| Crystal | Symmetry | System | Functional | Remark | Result |
|---|---|---|---|---|---|
| CrPSe₄ | P-1 | - | r2SCAN+rVV10 | - | effective electron mass at 4° to the a direction 0.71 m_0; effective mass of electrons at an angle of 12° to the crystallographic b axis 2.2 m_0; electron mass 12° off the ab-plane normal 12 m_0 |
| VCuTl₂Cl₆ | P-3m1 | - | r2SCAN+U+rVV10 shifted to the HSE06 gap | - | calculated excess of the optical onset over the energy gap 0.08 eV; direct optical absorption onset E_onset at 10 μm⁻¹ 1.91 eV; optical absorption coefficient for vertical transitions at a wavelength of 589 nm 4.9 per μm; ideal solar cell efficiency for a 0.5 μm thick absorber with direct absorption only 20.6 % |
| GaPBr | R-3m | - | r2SCAN+rVV10 | - | energy spacing of the two uppermost valence bands 0.00 eV |
| Al₅Co₆W | Cmmm | - | r²SCAN | - | enthalpy of formation -0.42 eV/atom |
| PtCaSrBa₂ | P4/mmm | - | r²SCAN | - | unscreened plasma energy of the conduction electrons 2.71 eV; lowest unscreened intraband plasma energy over electric-field directions 2.60 eV; energy of the lowest-lying plasmon 5.14 eV; LSPR quality factor −ε′/ε″ (λ = 633 nm) 0.68; solar absorptivity of the opaque material 46 %; fraction of daylight transmitted by a 10-nm-thick film 56 % |
| In₆O₁₀ | P2₁/c | - | r²SCAN | - | enthalpy of formation -1.61 eV/atom |
| RhGaS₃ | Pnma | at 300 K | r²SCAN | - | 50% quantile of the κL-weighted phonon frequency distribution 60 cm^-1; 90% quantile of the κL-weighted phonon frequency distribution 128 cm^-1 |
| SrGe on Ge(111) | - | - | r²SCAN | - | energy per unit interface area 0.34 J/m² |
| chromium arsenate (CrAsO₄) | Cmmm | - | r2SCAN+U | - | K0 241 GPa |
| Np₂KCs₂O₇ | P-1 | - | r2SCAN+U | - | hull distance 31 meV per atom; mass density 6.65 g/cm³ |
| Tl₂NaKCl₈ | I-4 | - | r2SCAN+rVV10 | - | average K Bader charge 0.86 e; average Na Bader charge 0.91 e; average Tl Bader charge 1.37 e; average Cl Bader charge -0.56 e |
| ScPt₂O₆ | P-31m | - | r²SCAN | - | plasma energy ħω_p 1.51 eV; Fermi-surface rms average of vF 1.46 ×10⁵ m/s; interconnect figure of merit ρλ 32.6 ×10⁻¹⁶ Ω m²; min. plasma freq. 1.30 eV; largest principal plasma frequency 1.85 eV; product of bulk resistivity and mean free path (ρ0λ) along the optimal axis 22.0 ×10⁻¹⁶ Ω m² |
| In₂Zn₃Te₆ | R3 | - | strained cells' levels (r2SCAN, without spin-orbit coupling) | - | DP constant for holes 2.3 eV |
| GaZn₂LaGe | Imm2 | - | r²SCAN | - | L* value 79; a* value 2; color parameter b* -3; CIE 1976 a,b chroma 4 |
| yttrium fluoride (YF₃) | P-3c1 | at 300 K | r²SCAN | - | cubic force at classical thermal amplitudes (% of harmonic) 14; % of heat-carrying phonon scattering from 4ph processes 10; off-diagonal contribution to lattice thermal conductivity in percent 43 |
| Zn₄MgS₃Se₂ | R3m | - | GGA-PBEsol | - | static dielectric constant 9.0 |
| ScCl3 | P63/m | - | HSE06+BSE | - | EB of the lowest-lying direct exciton 1.264 eV; lowest dipole-allowed exciton energy 3.383 eV; index of refraction n at a wavelength of 589 nm accounting for electron-hole attraction 2.022 |
| Zn₀.₁₂₅Mg₀.₈₇₅Al₂O₄ | Fd-3m | chemically disordered alloy | r²SCAN | - | volume 9.4 Å³/atom |
| TiN(100) grown on PbSe(100) | - | - | r2SCAN+rVV10 | - | minimum distance across the interface d_min 2.87 Å |
| AlCo₂Ti₅C₅ | P4/mmm | double counting: fixed, bands: pbesol, kelvin: 600 | PBEsol+DMFT at 600 K with a fixed double counting | - | magnetic-ion contribution to the states at the poorer edge of the DMFT gap (0 if there is no gap or a wide band sets it) 0.00 % |
| monoclinic indium monoselenide | - | Br_Se center, in the growth that favours it most | r2SCAN+rVV10 with HSE06 band edges | - | energy of formation for net charge +1 with the electron chemical potential at the VBM -0.49 eV; energy of formation for net charge 0 with the electron chemical potential at the VBM 1.07 eV |
| bcc W(110) grown on TiAl(110) | - | - | r2SCAN+rVV10 | - | interfacial work of separation 4.39 J/m²; minimum distance across the interface d_min 2.58 Å; contact potential difference 0.757 eV |
| RhWP₂ | P6₃/mmc | - | r²SCAN | - | closest Rh–P contact distance 2.41 Å; closest W–P contact distance 2.47 Å |
| RuSrBa₂O₆ | R-3 | - | HISS | not the ground state | volume 15.2 Å³/atom |